DFT results

Crystal & Space group & Theory & Remark & Result \\
\hline
Mg4IBr7 & Cm, monoclinic & PBEsol & - & cell volume 643.3 Å³; number of formula units Z 2 \\
FeNiAs & P-62m, hexagonal & WC & not the ground state & unit cell volume 108.7 Å³; number of atoms in the cell 9; volume per atom 12.08 Å³ \\
WReS2Se2 & P-6m2, hexagonal & PBE+D3(BJ) & - & unit cell volume (Z = 1) 112.0 Å³; volume per atom 18.66 Å³ \\
Pb2SnSSe2 & P-3m1, trigonal & PBEsol & - & unit cell volume (6 atoms) 160.9 Å³; volume per atom 26.82 Å³ \\
MnNiAs2 & Pmn2_1, orthorhombic & r2SCAN & - & unit cell volume 123.8 Å³; number of formula units Z 2; volume per atom 15.47 Å³ \\
SrCaN & R-3m, rhombohedral & optB86b-vdW & - & cell volume V (hexagonal axes, 18 atoms) 464.9 Å³; volume per atom 25.83 Å³ \\
Gd2O3 & Ia-3, cubic & PBEsol & - & unit cell volume 1232 Å³; number of formula units Z 16 \\
NbVGa6 & C2/m, monoclinic & PET-MAD-S 1.6 (machine-learned potential) & - & unit cell volume 240.5 Å³; number of formula units Z 2; volume per atom 15.03 Å³ \\
MgCd4S4Te & R3m & HISS & - & volume of the conventional unit cell (hexagonal axes, 30 atoms) 788.5 Å³; volume per atom 26.28 Å³ \\
chalcopyrite MgSiP2 & - & vdW-DF-cx & - & volume of the unit cell (Z = 4) 334.1 Å³ \\
K3LuSi2O6(OH)2 & P-1 & r2SCAN & - & volume of the conventional unit cell 422.1 Å³; number of atoms in the cell 32; volume per atom 13.19 Å³ \\
LuScS2 & P4/mmm & r2SCAN & - & cell volume (4 atoms) 74.25 Å³; volume per atom 18.56 Å³ \\
C6H6AgN3O5 & P-1, triclinic & r2SCAN+rVV10 & - & unit cell volume 395.6 Å³; number of formula units Z 2; volume per atom 9.420 Å³ \\
Ba2SnBi2 & Cmc21 & r2SCAN+rVV10 & - & unit-cell volume (20 atoms) 792.7 Å³ \\
β′-AgZn & - & PET-OMAD-S (machine-learned potential) & - & unit cell volume (2 atoms) 30.23 Å³ \\
defect pyrochlore CsFe2F6 & Fd-3m, cubic & PBE & - & unit cell volume (72 atoms) 1204 Å³ \\
Al2GaN2As & P3m1 & SCAN & - & cell volume V 82.38 Å³; number of formula units Z 1 \\
La4Hg3Ga & R-3m, rhombohedral & r2SCAN+SOC & - & cell volume (hexagonal axes) 692.4 Å³; number of formula units Z 3 \\
Ta2Rh2GaAl & Amm2, orthorhombic & HISS & - & conventional cell volume 179.0 Å³; number of atoms in the cell 12; volume per atom 14.92 Å³ \\
Cs2HgBr3Cl & Pnma & r2SCAN+rVV10 & - & unit cell volume (Z = 4) 1074 Å³; volume per atom 38.36 Å³ \\
YInCl6 & C2/c, monoclinic & MACE-MPA-0+D3(BJ) (machine-learned potential) & - & volume of the conventional unit cell 916.2 Å³; number of formula units Z 4 \\
LiPtCu & P3m1, trigonal & PBE & - & cell volume V (Z = 1) 41.40 Å³ \\
Ni4Sn3Si & Pm, monoclinic & MACE-MPA-0 (machine-learned potential) & - & cell volume 125.9 Å³; number of formula units Z 1 \\
Gd2AgGa3 & P3m1, trigonal & r2SCAN & - & unit cell volume 127.9 Å³; number of formula units Z 1 \\